Li2Ba3ZrSi2O8(SO4)2 (P-3) was studied in r2SCAN meta-GGA, where its net magnetic moment μ equals 0.00 Bohr magnetons per atom.
Within optB88-vdW, beta-MnS (F$\bar{4}$3m) (remark: in its own antiferromagnetic order) is found to have a net magnetic moment μ of 0.00 Bohr magnetons per atom.
Ca2Ag2IrO6 (C2/m) was studied in r2SCAN meta-GGA, where its net magnetic moment μ equals 0.00 Bohr magnetons per atom.
Within r2SCAN+rVV10, VOI2Br (C2/m) is found to have a net magnetic moment μ of 0.08 Bohr magnetons per atom.
Within r2SCAN meta-GGA, Sr3Cr2O5 (Immm) is found to have a net magnetic moment μ of 0.00 Bohr magnetons per atom.
Within r2SCAN meta-GGA, tetragonal Li1 Na2 O4 V1 (I$\bar{4}$) is found to have a net magnetic moment μ of 0.00 Bohr magnetons per atom.
Within r2SCAN+U, hexagonal Mn3 O8 Ti1 (P6$_3$mc) is found to have a net magnetic moment μ of 0.75 Bohr magnetons per atom.
Pb2BiAsF4 (P3m1) was studied in rev-vdW-DF2, where its net magnetic moment μ equals 0.00 Bohr magnetons per atom.